Calculated properties

Compound & Symmetry & System & Method & Result & expt. \\
\hline
HfRh & P4/mmm & on the lattice of TiRh & r2SCAN & elastic Debye temperature 286.9 K & unstrained HfRh (phase not stated): Debye temperature 270 K (calorimetric, annealed 3 h at 1600 °C, low-temperature specific heat) \\
Cs$_{2}$PbF$_{4}$ & I4/mmm, No. 139 & - & r2SCAN & mean Bader basin volume (Cs) 37.7 Å³; mean Bader basin volume (Pb) 20.5 Å³; mean Bader basin volume (F) 18.2 Å³ & - \\
Rb$_{2}$SrV$_{4}$O$_{12}$ & P4/nbm, No. 125 & - & r2SCAN & electronic permittivity 3.05; refractive index 1.75; birefringence 0.062; reflectance below the gap 0.074; electronic polarisability 32.5 Å³ per formula unit; highest polar longitudinal frequency 1026 cm-1 & - \\
C$_{10}$H$_{14}$N$_{2}$O$_{4}$S & P$\bar{1}$, No. 2 & - & r²SCAN+rVV10 & elastic constant (C45) -1.9 GPa; elastic constant (C46) -0.8 GPa; elastic constant (C56) -1.0 GPa & - \\